First-principles data

HSE06+D3(BJ) gives trigonal TiSn3SSe7 (space group P3m1) a cell volume V (12 atoms) of 279.7 Å³. hybrid DFT (HSE06) gives orthorhombic NaAgN2O4 (space group Fdd2) (remark: doubtful: it relaxed to a cell whose proportions differ from the given one's by over 8%) a cell volume V of 953.7 Å³ and a number of atoms in the cell of 64. rVV10 gives SrB6 (space group Pm-3m) a cell volume V of 73.85 Å³, a number of atoms in the cell of 7 and a volume per atom of 10.55 Å³. rVV10 gives monoclinic C2H4N2S2 (space group P21/c) a cell volume V (20 atoms) of 244.2 Å³. DFT (r2SCAN) gives cubic Mn3Co8Si5 (space group Pm-3m) a cell volume V of 172.6 Å³ and a number of formula units Z of 1. DFT (PBEsol) predicts that hexagonal ThRhAl (space group P-62m) has a cell volume V (9 atoms) of 179.9 Å³. RPBE gives Pt2Ni2Ga3Al3 (space group Pm) a cell volume V of 158.0 Å³ and a number of formula units Z of 1. PET-OMAD-S (machine-learned potential) predicts that monoclinic CdCuW2O8 (space group P2) has a cell volume V (12 atoms) of 140.3 Å³. Stillinger-Weber (force field) gives orthorhombic ZnHgSTe (space group Pmm2) a cell volume V (4 atoms) of 105.7 Å³. DFT (r2SCAN) predicts that orthorhombic MnFeAl4 (space group F222) has a cell volume V of 328.6 Å³ and a number of atoms in the cell of 24. DFT (r2SCAN) predicts that Nd3BiO4Cl4 (space group Pmm2) has a cell volume V (Z = 1) of 224.6 Å³. PET-OMat-S (machine-learned potential) gives LiYAuIn (space group F-43m) a cell volume V (Z = 4) of 323.3 Å³. PET-MAD-S 1.6 (machine-learned potential) predicts that monoclinic silicon dioxide (space group Cc) has a cell volume V of 358.9 Å³, a number of formula units Z of 8 and a volume per atom of 14.95 Å³. SevenNet-0 (machine-learned potential) predicts that monoclinic Zr3Si3N8 (space group C2) has a cell volume V (28 atoms) of 341.4 Å³. r2SCAN+D3(BJ) predicts that monoclinic GaAlP2 (space group Cm) has a cell volume V of 482.8 Å³ and a number of atoms in the cell of 24. DFT (r2SCAN) predicts that Mg2Sc2Pd5Pt7 (space group I-42m) has a cell volume V (Z = 2) of 494.2 Å³. DFT (r2SCAN) predicts that orthorhombic Ca6PdPb (space group Immm) has a cell volume V (Z = 4) of 1069 Å³ and a volume per atom of 33.40 Å³. r2SCAN+rVV10 gives cubic dicesium disulfide (space group Pa-3) a cell volume V (Z = 4) of 689.0 Å³ and a volume per atom of 43.06 Å³. DFT (r2SCAN) gives orthorhombic Pr3Co2Sn7 (space group Cmmm) a cell volume V (Z = 2) of 579.1 Å³. hybrid DFT (HSE06) gives monoclinic Na2Sr3(O2)4 (space group C2/c) a cell volume V of 748.3 Å³ and a number of atoms in the cell of 52. rVV10 gives AlB2-type ThNi2 a cell volume V (Z = 1) of 56.48 Å³. MACE-MPA-0 (machine-learned potential) gives orthorhombic PbCdSn2Se4 (space group Pmmm) a cell volume V of 217.6 Å³ and a number of atoms in the cell of 8. DFT (PBEsol) gives Ba2SrIn2As3P (space group Cm) a cell volume V (18 atoms) of 515.3 Å³. DFT (r2SCAN) gives ZnBeGe2N4 (space group I-4) a cell volume V of 163.7 Å³, a number of atoms in the cell of 16 and a volume per atom of 10.23 Å³. DFT (PBE) gives hexagonal Pd8In3Sn (space group P-6m2) a cell volume V of 206.1 Å³ and a number of formula units Z of 1. hybrid DFT (HSE06) gives TaV3P2 (space group I4mm) a cell volume V of 158.3 Å³ and a number of formula units Z of 2. DFT (r2SCAN) gives NiMnFeO4 (space group Imma) a cell volume V (Z = 4) of 285.6 Å³. DFT-LDA gives monoclinic Cs2LiGaH4F2 (space group C2/m) a cell volume V (Z = 2) of 297.8 Å³. r2SCAN+U predicts that monoclinic iron orthotitanate (space group C2/m) has a cell volume V of 311.6 Å³, a number of atoms in the cell of 28 and a volume per atom of 11.13 Å³. DFT (r2SCAN) gives monoclinic La2Ir2Si2C (space group C2/m) a cell volume V (14 atoms) of 268.1 Å³. DFT (r2SCAN) predicts that RhCu7 (space group Fm-3m) has a cell volume V (Z = 4) of 378.3 Å³. r2SCAN+rVV10 predicts that Ba2IrZn (space group R3m) has a cell volume V (hexagonal axes) of 432.4 Å³ and a number of formula units Z of 3.